Calculated properties

Task: estimate the DFT (r2SCAN) result for cubic Ba2Sr6PdPt (Fm-3m, No. 225).
Answer: site-resolved magnetic moment (Ba) 0.09 μ_B

Task: estimate the r²SCAN with HSE06's shift result for amorphous Zr-Ti-Hf-O (cation ratio Zr:Ti:Hf = 51:39:10) (remark: a learned potential made the glass).
Answer: calculated optical band gap (Tauc) 4.367 eV and index of refraction at 633 nm 2.255

Task: estimate the r²SCAN+rVV10 result for C14H8N2S2 (P21/c).
Answer: energy above the hull (EAH) 213 meV per atom, cohesive energy (E_coh) 5.42 eV atom⁻¹ and density ρ 1.61 g/cm³

Task: estimate the r²SCAN+rVV10 result for rhombohedral K2BaCdBr6 (R3, No. 146).
Answer: splitting of the top two valence bands 0.00 eV

Q: What does OFR2 give for Sb_S (next to 1 Bi and 2 In) in monoclinic Bi2InS4I (C2/m, No. 12) (1 of 24 replaced)?
A: The calculated widest band gap in the vicinity of the Fermi level is 0.666 eV and the calculated highest occupied to lowest unoccupied eigenvalue gap is 0.176 eV.

Task: estimate the DFT (r2SCAN) result for the orthorhombic TiW(001) surface (Amm2, No. 38) (Ti3W-terminated, with Ti beneath and, on the other side, terminated by 3 W, with Ti beneath).
Answer: averaged surface energy E_surf 2.59 J/m2 and mean direction-averaged surface stress (tensile positive) 1.6 N/m

Q: What does r²SCAN+rVV10 give for Si0.94Ca0.06O1.94 glass (remark: a learned potential made the glass; this method failed its lab check; its conductivities tend to be low)?
A: The Allen-Feldman thermal conductivity at 100 K is 0.462 W m⁻¹ K⁻¹, the Allen-Feldman thermal conductivity at 150 K is 0.643 W m⁻¹ K⁻¹, the Allen-Feldman thermal conductivity at 200 K is 0.770 W m⁻¹ K⁻¹, the Allen-Feldman thermal conductivity at 250 K is 0.862 W m⁻¹ K⁻¹, the Allen-Feldman thermal conductivity at 400 K is 1.03 W m⁻¹ K⁻¹ and the Allen-Feldman thermal conductivity at 500 K is 1.09 W m⁻¹ K⁻¹.

Q: What does r²SCAN+rVV10 give for the 121Sb Mössbauer effect in monoclinic Ca2PtSb (P21/m, No. 11)?
A: The isomer shift (IS) at the Sb site relative to InSb is 1.34 mm/s, the Sb quadrupole coupling constant is 5.07 mm/s, the principal component of the electric field gradient at the antimony site is -11.6 ×10²¹ V/m² and the electric field gradient asymmetry η at the antimony nucleus is 0.21.

Q: What does r²SCAN+U give for the rutile-type NiF2(110) surface (F-terminated, with Ni2F2 beneath)?
A: The calculated surface band gap is 3.15 eV.

Task: estimate the r²SCAN+rVV10+SOC result for the tetragonal Hf2PdAu3(110) surface (P4mm, No. 99) (film thickness 7.4 Å).
Answer: calculated E_gap 0.00 eV

Task: estimate the DFT (r2SCAN) result for tetragonal Ni4Zn3Te (P4/nmm, No. 129).
Answer: density ρ 8.13 g/cm³, energy relative to competing phases 48 meV per atom, cohesive energy (E_coh) 3.38 eV atom⁻¹ and total DOS at the Fermi energy 0.46 per eV per atom

Task: estimate the DFT (LDA) result for hexagonal UPtSn (P-62m, No. 189) (+0.5% [1-100] uniaxial strain).
Answer: magnetic moment 0.86 μB per atom

Task: estimate the optB86b-vdW result for orthorhombic TiNi5 (Cmmm, No. 65) (remark: doubtful: it includes the strain energy of another functional's geometry).
Answer: formation energy from the elements -0.32 eV atom⁻¹

Task: estimate the DFT (r2SCAN) result for rhombohedral CuZnS2 (R3m, No. 160).
Answer: imaginary part of the dielectric constant due to interband transitions at 3 eV 0.75 and imaginary part of the dielectric constant due to interband transitions at 5 eV 2.5

Q: What does DFT (r2SCAN) give for rhombohedral BaNi2Rh (R-3m, No. 166)?
A: The ρλ product along the least favorable axis is 557 ×10⁻¹⁶ Ω m².

Q: What does hybrid DFT (HSE06) give for Ra2AmReO6 (Fm-3m)?
A: The calculated minimum direct band gap is 0.74 eV.

Task: estimate the DFT-PBEsol result for rhombohedral La2PbTiO6 (R-3, No. 148).
Answer: softest optical mode frequency at q = 0 (negative if unstable) 76.35 1/cm, mean clamped-ion dielectric constant 6.372, zero-frequency electronic refractive index (directional average) 2.524 and birefringence Δn (ne − no) -0.085

Q: What does DFT (r2SCAN) give for Ba6MgZn5 (Cmmm)?
A: The average atomic basin volume of barium from Bader analysis is 32.3 Å^3, the average atomic basin volume of magnesium from Bader analysis is 37.2 Å^3 and the average atomic basin volume of zinc from Bader analysis is 38.1 Å^3.

Task: estimate the r²SCAN with spin–orbit coupling result for electrons in KLiSi2O5 (P21).
Answer: maximum PF/τ at 300 K 3.0 ×10¹⁰ W/(m K² s), maximum PF/τ at 600 K 8.3 ×10¹⁰ W/(m K² s) and maximum PF/τ at 900 K 15 ×10¹⁰ W/(m K² s)

Task: estimate the r²SCAN+rVV10 with HSE06 band edges result for Bi vacancy in La4Bi2S9 (Pnma) (site 4c at 0.43 0.25 0.44, in the growth that favours it most) (remark: further charges may be stable).
Answer: defect formation energy with EF halfway between the VBM and CBM 1.94 eV

Q: What does DFT (r2SCAN) give for orthorhombic RuSb (Pnma, No. 62)?
A: The Ru rms displacement from equilibrium along a, ⟨u_a²⟩^(1/2), at 298 K is 0.067 angstrom, the rms vibrational amplitude of Ru in the b direction at 298 K is 0.092 angstrom, the rms vibrational amplitude of ruthenium in the c direction at 298 K is 0.074 angstrom, the Sb rms displacement from equilibrium along a, ⟨u_a²⟩^(1/2), at 298 K is 0.077 angstrom, the rms vibrational amplitude of Sb in the b direction at 298 K is 0.071 angstrom and the rms vibrational amplitude of antimony in the c direction at 298 K is 0.075 angstrom.

Task: estimate the DFT (r2SCAN) result for tetragonal LaAu3In4 (P4/mmm, No. 123).
Answer: ratio of absorption cross-section to particle volume for a small sphere suspended in water at wavelengths of 400 to 700 nm 14 μm²/μm³ and ratio of absorption cross-section to particle volume for a small sphere suspended in water at wavelengths of 700 to 1350 nm 5.7 μm²/μm³

Task: estimate the DFT (r2SCAN) result for La2MgZn3Al4 (P-4m2).
Answer: shortest Zn–Al bond length 2.50 angstrom, shortest Mg–Al bond length 2.69 angstrom and shortest La–Zn bond length 3.30 angstrom

Q: What does DFT-PBEsol give for orthorhombic CoNi (Pmma, No. 51)?
A: The electron-phonon mass enhancement parameter λ of minority-spin carriers is 0.35 and the λtr (minority spin) is 0.39.

Task: estimate the DFT (r2SCAN) result for the cubic Y3InN(111) surface (Pm-3m, No. 221) (terminated by a half layer of N, with Y3In beneath).
Answer: specific surface energy 1.47 J/m2

Q: What does DFT (r2SCAN) give for Y2Pd3Ge5 (Ibam)?
A: The unscreened free-electron (Drude) plasma energy is 3.23 eV, the lowest principal unscreened plasma frequency is 2.40 eV, the lowest plasmon energy ħω_pl is 15.72 eV, the −ε1/ε2 at 633 nm is 0.09, the fraction of incident sunlight absorbed by an opaque specimen is 41 % and the luminous transmittance of a 10 nm thick film is 24 %.

Q: What does r²SCAN+rVV10 give for the Ti3C2Cl2/TiS3 monolayer junction?
A: The unrelaxed work of separation W_sep is 0.284 J/m2, the interlayer distance is 3.331 angstrom, the work function Φ of the contact is 4.534 eV and the vacuum level shift on adding the 2D layer is 0.522 eV.

Task: estimate the MS2 result for hexagonal CrP2 (P63/mmc, No. 194).
Answer: orientationally averaged effective hole mass (harmonic average) 0.689 m_e

Task: estimate the DFT (LDA) result for Al_Sn in orthorhombic Ti5Ga2Sn (Fmmm, No. 69) (1 of 4 replaced) (remark: doubtful: it includes the strain energy of another functional's geometry).
Answer: substitutional energy 0.55 eV

Task: estimate the DFT (r2SCAN) result for RuSbAs (Pmn21).
Answer: total (electronic + ionic) dielectric constant 34.2

Q: What does DFT (r2SCAN) give for trigonal AgGaAl (P3m1, No. 156)?
A: The imaginary part of the dielectric constant due to interband transitions at 0.5 eV is 109, the imaginary part of the dielectric constant due to interband transitions at 0.75 eV is 79, the imaginary part of the dielectric constant due to interband transitions at 1 eV is 76, the imaginary part of the dielectric constant due to interband transitions at 1.25 eV is 62, the imaginary part of the dielectric constant due to interband transitions at 1.5 eV is 36 and the imaginary part of the dielectric constant due to interband transitions at 2 eV is 25.

Q: What does DFT (r2SCAN) give for LiNbO3-type MgSnO3?
A: The powder SHG coefficient is 1.99 pm/V, the max. d_SHG (all polarizations parallel) is 3.71 pm/V and the Miller coefficient is 0.096 pm/V.